r²SCAN gives hexagonal YHf3 intermetallic (#194) an absorption of a small sphere in water (400 to 700 nm) of 13 μm²/μm³ and an absorption of a small sphere in water (700 to 1350 nm) of 5.1 μm²/μm³.
r²SCAN gives YTi2Pt9 (P4/mmm) an absorption of a small sphere in water (400 to 700 nm) of 7.0 μm²/μm³ and an absorption of a small sphere in water (700 to 1350 nm) of 2.6 μm²/μm³.
r²SCAN predicts that cubic Ru2MnAl intermetallic (#225) has an absorption of a small sphere in water (400 to 700 nm) of 9.4 μm²/μm³ and an absorption of a small sphere in water (700 to 1350 nm) of 3.3 μm²/μm³.
r²SCAN gives cubic LuRhPo (#216) an absorption of a small sphere in water (400 to 700 nm) of 9.3 μm²/μm³ and an absorption of a small sphere in water (700 to 1350 nm) of 3.2 μm²/μm³.
r²SCAN gives B1 ZnSe an absorption of a small sphere in water (400 to 700 nm) of 2.3 μm²/μm³ and an absorption of a small sphere in water (700 to 1350 nm) of 0.33 μm²/μm³.
r²SCAN predicts that tetragonal Ca2Ir4Ge3As (#115) has an absorption of a small sphere in water (400 to 700 nm) of 21 μm²/μm³ and an absorption of a small sphere in water (700 to 1350 nm) of 5.5 μm²/μm³.
r²SCAN predicts that cubic CaYMgAl intermetallic (#216) has an absorption of a small sphere in water (400 to 700 nm) of 17 μm²/μm³ and an absorption of a small sphere in water (700 to 1350 nm) of 6.8 μm²/μm³.
r²SCAN gives orthorhombic calcium gold nitride Ca2AuN (#63) an absorption of a small sphere in water (400 to 700 nm) of 19 μm²/μm³ and an absorption of a small sphere in water (700 to 1350 nm) of 5.1 μm²/μm³.
r²SCAN predicts that rhombohedral calcium lanthanum yttrium sulfide CaLa4Y3S8 (#166) has an absorption of a small sphere in water (400 to 700 nm) of 49 μm²/μm³ and an absorption of a small sphere in water (700 to 1350 nm) of 9.6 μm²/μm³.
r²SCAN gives trigonal lithium barium copper phosphide LiBaCu2P2 (#164) an absorption of a small sphere in water (400 to 700 nm) of 14 μm²/μm³ and an absorption of a small sphere in water (700 to 1350 nm) of 14 μm²/μm³.
r²SCAN predicts that tetragonal SrIrGeSi2 (#107) has an absorption of a small sphere in water (400 to 700 nm) of 18 μm²/μm³ and an absorption of a small sphere in water (700 to 1350 nm) of 5.0 μm²/μm³.
r²SCAN predicts that hexagonal Co3Ru intermetallic (#194) has an absorption of a small sphere in water (400 to 700 nm) of 8.3 μm²/μm³ and an absorption of a small sphere in water (700 to 1350 nm) of 3.2 μm²/μm³.
r²SCAN gives hexagonal Y3Mg3AgZn2 intermetallic (#189) an absorption of a small sphere in water (400 to 700 nm) of 23 μm²/μm³ and an absorption of a small sphere in water (700 to 1350 nm) of 5.5 μm²/μm³.
r²SCAN gives monoclinic calcium silver silicide Ca2Ag2Si (#15) an absorption of a small sphere in water (400 to 700 nm) of 23 μm²/μm³ and an absorption of a small sphere in water (700 to 1350 nm) of 4.3 μm²/μm³.
r²SCAN gives cubic ScZrPdCu intermetallic (#216) an absorption of a small sphere in water (400 to 700 nm) of 25 μm²/μm³ and an absorption of a small sphere in water (700 to 1350 nm) of 7.1 μm²/μm³.
r²SCAN gives tetragonal V2CoIr2CuAl2 (#115) an absorption of a small sphere in water (400 to 700 nm) of 8.9 μm²/μm³ and an absorption of a small sphere in water (700 to 1350 nm) of 4.3 μm²/μm³.
r²SCAN gives Er2Rh3Ge (R-3m) an absorption of a small sphere in water (400 to 700 nm) of 15 μm²/μm³ and an absorption of a small sphere in water (700 to 1350 nm) of 3.6 μm²/μm³.
r²SCAN predicts that monoclinic YAu8Zn2 intermetallic (#12) has an absorption of a small sphere in water (400 to 700 nm) of 17 μm²/μm³ and an absorption of a small sphere in water (700 to 1350 nm) of 3.1 μm²/μm³.
r²SCAN gives hexagonal Ca2RuSn3 intermetallic (#194) an absorption of a small sphere in water (400 to 700 nm) of 12 μm²/μm³ and an absorption of a small sphere in water (700 to 1350 nm) of 2.3 μm²/μm³.
r²SCAN predicts that monoclinic ScTaPt4 intermetallic (#12) has an absorption of a small sphere in water (400 to 700 nm) of 11 μm²/μm³ and an absorption of a small sphere in water (700 to 1350 nm) of 6.2 μm²/μm³.
r²SCAN predicts that MgTiRhIn (P4mm) has an absorption of a small sphere in water (400 to 700 nm) of 9.7 μm²/μm³ and an absorption of a small sphere in water (700 to 1350 nm) of 4.2 μm²/μm³.
r²SCAN predicts that orthorhombic Hf2AuAl intermetallic (#38) has an absorption of a small sphere in water (400 to 700 nm) of 18 μm²/μm³ and an absorption of a small sphere in water (700 to 1350 nm) of 6.3 μm²/μm³.
r2SCAN+rVV10 gives CuIn3As2Se2 (P-4m2) an absorption of a small sphere in water (400 to 700 nm) of 7.6 μm²/μm³ and an absorption of a small sphere in water (700 to 1350 nm) of 2.5 μm²/μm³.
r²SCAN gives Ca6As3O2 (I4/mmm) an absorption of a small sphere in water (400 to 700 nm) of 2.3 μm²/μm³ and an absorption of a small sphere in water (700 to 1350 nm) of 13 μm²/μm³.
r²SCAN predicts that Hf6AuSb2 (P-62m) has an absorption of a small sphere in water (400 to 700 nm) of 15 μm²/μm³ and an absorption of a small sphere in water (700 to 1350 nm) of 4.3 μm²/μm³.
r²SCAN predicts that monoclinic Y4PdSeS2 (#10) has an absorption of a small sphere in water (400 to 700 nm) of 27 μm²/μm³ and an absorption of a small sphere in water (700 to 1350 nm) of 11 μm²/μm³.
r²SCAN predicts that tetragonal Sc3MgGa2 intermetallic (#123) has an absorption of a small sphere in water (400 to 700 nm) of 17 μm²/μm³ and an absorption of a small sphere in water (700 to 1350 nm) of 3.4 μm²/μm³.
r²SCAN gives hexagonal CaAg2In intermetallic (#194) an absorption of a small sphere in water (400 to 700 nm) of 33 μm²/μm³ and an absorption of a small sphere in water (700 to 1350 nm) of 3.6 μm²/μm³.
r²SCAN predicts that UPb3 (Pm-3m) has an absorption of a small sphere in water (400 to 700 nm) of 14 μm²/μm³ and an absorption of a small sphere in water (700 to 1350 nm) of 3.2 μm²/μm³.
r²SCAN gives Ag2Au9Ga (P4/mmm) an absorption of a small sphere in water (400 to 700 nm) of 28 μm²/μm³ and an absorption of a small sphere in water (700 to 1350 nm) of 1.7 μm²/μm³.
r²SCAN predicts that Tm6Cu16Al7 (Fm-3m) has an absorption of a small sphere in water (400 to 700 nm) of 22 μm²/μm³ and an absorption of a small sphere in water (700 to 1350 nm) of 4.0 μm²/μm³.
r²SCAN gives monoclinic palladium selenide Pd2Se (#15) an absorption of a small sphere in water (400 to 700 nm) of 18 μm²/μm³ and an absorption of a small sphere in water (700 to 1350 nm) of 4.0 μm²/μm³.